Simulation summary

formula & space group & system & functional & remark & result \\
\hline
hexagonal VScB4 & P6/mmm, No. 191 & - & LAK & - & density of states within about 0.2 eV of the Fermi level 0.202 states/eV per atom \\
CsK2Sc(PO4)2 & P-3m1 & holes & r2SCAN with spin–orbit coupling & - & Seebeck coefficient at 300 K (doping 1e+18 per cm³) 776 μV/K; Seebeck coefficient at 300 K (doping 1e+19 per cm³) 578 μV/K; Seebeck coefficient at 300 K (doping 1e+20 per cm³) 381 μV/K; Seebeck coefficient at 300 K (doping 1e+21 per cm³) 190 μV/K \\
Y6Si2SbTe3 & C2/m & - & r2SCAN+rVV10 & - & electrons per atom (filled shells, Sb 5p) 3.9; band centre from the Fermi level (filled shells, Sb 5p) -2.73 eV; electrons per atom (filled shells, Te 5s) 1.7; band centre from the Fermi level (filled shells, Te 5s) -12.19 eV; electrons per atom (filled shells, Te 5p) 4.6; band centre from the Fermi level (filled shells, Te 5p) -3.84 eV \\
tetragonal PbCdAs2 & I-42d, No. 122 & - & r²SCAN & - & volume 30.0 Å³/atom \\
Ru(0001)/BN(0001) (layered boron nitride type) & - & - & r2SCAN+rVV10 with HSE06 band edges & - & electron barrier 2.57 eV \\
monoclinic SmKGeSe4 & P2_1, No. 4 & - & r2SCAN+rVV10 and r2SCAN & signs depend on the cell's orientation & piezoelectric strain coefficient (d14) 0.9 pC/N; piezoelectric strain coefficient (d16) -2.4 pC/N; piezoelectric strain coefficient (d21) 1.7 pC/N; piezoelectric strain coefficient (d22) 4.9 pC/N; piezoelectric strain coefficient (d23) -4.3 pC/N; piezoelectric strain coefficient (d25) 2.4 pC/N \\
monoclinic Si7C & Cm, No. 8 & - & GGA-PBEsol & - & energy of formation 0.20 eV/atom \\
orthorhombic Al3Au2IrZrHf2 & Amm2, No. 38 & V_Au^{×}, 36-atom cell & r²SCAN & - & mean outward shift of the defect site's first shell of neighbours 0.002 Å; largest shift of a host atom 0.064 Å \\
triclinic Sn4TiO10 & P-1, No. 2 & V_Ti^{×}, Ti-rich & r²SCAN & - & change of net moment 0.0 μB \\
Sc2WC3 & Pbam & - & r²SCAN & - & mean interband ε2 from 800 to 2500 nm 27 \\
cubic RhRb3H6 & Fm-3m, No. 225 & -2.4% uniaxial strain along [110], other dimensions held & HSE06+BSE & - & refractive index at 589 nm with excitons 2.004 \\
orthorhombic CrSiO3 & Pmma, No. 51 & spins parallel & HSE & - & largest spin moment on one atom 3.676 μB \\
monoclinic In4Bi2S9 & P2_1/m, No. 11 & - & strained cells' stresses (r2SCAN+rVV10) & - & longitudinal modulus, as AMSET was given it 67 GPa \\
trigonal Ga2Ir3Mn & P-3m1, No. 164 & (10-12) face & r²SCAN & - & surface energy 1.88 J/m2 \\
K3Mn2Br5Cl2 & I4/mmm & - & r2SCAN+U+rVV10 & - & energy above hull 58 meV/atom; density 3.20 g/cm³ \\
Gd3MnGaS7 & P63 & - & r²SCAN & - & mean field temperature 373 K; Curie Weiss temperature -68 K \\